compound, space group, functional, remark, result
Bi6ZrO8(PO4)2, C2, DFT-r2SCAN, signs depend on the cell's orientation, Pockels coefficient r43 3.49 pm/V; Pockels coefficient r61 2.48 pm/V; Pockels coefficient r32 1.81 pm/V; Pockels coefficient r12 1.14 pm/V; Pockels coefficient r22 0.94 pm/V; Pockels coefficient r52 -0.37 pm/V
Mg14SnSi, P-6m2, DFT-r2SCAN, -, ρ × λ (worst axis) 15.6 ×10⁻¹⁶ Ω m²
YbPt4Hg, F-43m, DFT-r2SCAN, -, unscreened Drude plasma energy 4.40 eV; opaque-surface solar absorptance α_sol 40 %; T_lum (film thickness 10 nm) 19 %; average interband dielectric loss factor ε″ over the 800–2500 nm band 37
La2AgAlS5, Cmc2_1, DFT-r2SCAN, -, Fröhlich coupling constant α for electrons 2.23; polaron binding energy for electrons 72 meV; hole polaron coupling constant (Froehlich alpha) 2.42; polaron binding energy for holes 80 meV; h⁺ polaron eff. mass 2.6 mₑ